Simulation summary

C22H14O3 (#2) by r²SCAN+rVV10 -> unit cell volume (78 atoms) 763.6 Å³
cobalt aluminum germanide (CoAl6Ge2) (#190) by r2SCAN meta-GGA -> unit cell volume (18 atoms) 284.5 Å³, volume per atom 15.81 Å³
body-centered tetragonal indium by AM05 -> unit cell volume (2 atoms) 51.99 Å³
Ni-Ru-Cu compound NiRu3Cu8 (#164) by HSEsol -> unit cell volume 141.9 Å³, number of atoms in the cell 12
As2Ga2In3P3 (#44) by PET-OMAD-S (machine-learned potential) -> unit cell volume 485.0 Å³, number of atoms in the cell 20
CuAu-type InMg by WC -> unit cell volume (Z = 1) 45.21 Å³
ClCo2N (#156) by DFT (PBEsol) -> unit cell volume 49.07 Å³, number of formula units Z 1
C9H20N2O4 (#4) by r²SCAN+rVV10 -> unit cell volume 549.5 Å³, number of atoms in the cell 70
B2Ba3O12Ti3 (#189) by r2SCAN meta-GGA -> unit cell volume (20 atoms) 255.8 Å³
strontium magnesium chromium oxide (Sr2MgCrO6) (#87) by PET-OMAD-S (machine-learned potential) -> unit cell volume (20 atoms) 226.8 Å³
Si5O(PO4)6 (R-3) by r²SCAN+rVV10 -> unit cell volume (hexagonal axes) 1281 Å³, number of atoms in the cell 108
Na2PdCl6 (P-31m) by r²SCAN+rVV10 -> unit cell volume (Z = 1) 207.0 Å³
potassium niobate (#221) by r2SCAN meta-GGA -> unit cell volume (5 atoms) 63.81 Å³
Mo-Pt compound MoPt2 (#71) by DFT (PBEsol) -> unit cell volume 89.16 Å³, number of formula units Z 2
C16H14N4NiO6S4 (#2) by r²SCAN+rVV10 -> unit cell volume 489.1 Å³, number of formula units Z 1
potassium platinum hafnium telluride (KPtHfTe3) (#11) by r2SCAN meta-GGA -> unit cell volume (Z = 2) 363.0 Å³